Simulation summary

With r2SCAN meta-GGA, we obtain for Ti2ZnGa3 (Cmmm) a unit-cell volume (12 atoms) of 182.0 Å³.
With MACE-MPA-0+D3(BJ) (machine-learned potential), we obtain for In2Ga5As7 (R3m) a unit cell volume (hexagonal axes, Z = 3) of 1029 Å³.